Compound & Symmetry & Functional & Result \\
\hline
C12H8Cu2N4S3 & P2/c & r2SCAN+rVV10 & layer thickness d (between outermost atomic centres) 3.58 angstrom; stacking period per layer in the parent crystal 4.82 angstrom; closest interlayer contact distance 2.77 angstrom \\
monoclinic TiOS & P2₁/m & r2SCAN+rVV10 & layer thickness d (between outermost atomic centres) 2.96 angstrom; lattice strain on going from bulk to free-standing monolayer 0.0 %; stacking period per layer in the parent crystal 5.59 angstrom; closest interlayer contact distance 3.29 angstrom \\
Sr2PdCu & R3m & r2SCAN+rVV10 & layer thickness d (between outermost atomic centres) 3.80 angstrom; lattice strain on going from bulk to free-standing monolayer 0.8 %; stacking period per layer in the parent crystal 7.73 angstrom; closest interlayer contact distance 4.56 angstrom \\
rhombohedral BN & R3m & r2SCAN+rVV10 & layer thickness d (between outermost atomic centres) 0 angstrom; lattice strain on going from bulk to free-standing monolayer 0.0 %; stacking period per layer in the parent crystal 3.25 angstrom; closest interlayer contact distance 3.25 angstrom \\
GeP2 & Pbam & r2SCAN+rVV10 & layer thickness d (between outermost atomic centres) 5.62 angstrom; stacking period per layer in the parent crystal 7.24 angstrom; closest interlayer contact distance 3.21 angstrom \\
monoclinic CH₃KO₄S & P2₁/c & r2SCAN+rVV10 & layer thickness d (between outermost atomic centres) 9.30 angstrom; lattice strain on going from bulk to free-standing monolayer -0.2 %; stacking period per layer in the parent crystal 9.01 angstrom; closest interlayer contact distance 2.22 angstrom \\